We ran DFT (r2SCAN) on LaAlIrO6 [P-31c, #163] and found that its Ir-projected spin moment magnitude from a calculation with spin-orbit coupling is 1.06 μB and its O-projected spin moment magnitude from a calculation with spin-orbit coupling is 0.16 μB. We ran DFT (r2SCAN) on CaIrO3 [Cmcm, #63] and found that its Ir-projected spin moment magnitude from a calculation with spin-orbit coupling is 0.36 μB. When Na2Cm2Ti3O10 [I4/mmm, #139] is calculated with DFT (r2SCAN), the Cm spin moment magnitude (with SOC) is 6.38 μB. We ran r2SCAN+U on Rb4PuO5 [I4/m] and found that its Pu-projected spin moment magnitude from a calculation with spin-orbit coupling is 1.87 μB. We ran r2SCAN+U on TlScPuBr6 [P-31c, #163] and found that its Sc-projected spin moment magnitude from a calculation with spin-orbit coupling is 0.23 μB, its Pu-projected spin moment magnitude from a calculation with spin-orbit coupling is 5.20 μB and its total spin magnetic moment with spin-orbit coupling is 5.86 μB per formula unit. We ran DFT (r2SCAN) on WCo8 [I4/mmm, #139] and found that its W-projected spin moment magnitude from a calculation with spin-orbit coupling is 0.35 μB and its total spin magnetic moment with spin-orbit coupling is 12.41 μB per formula unit.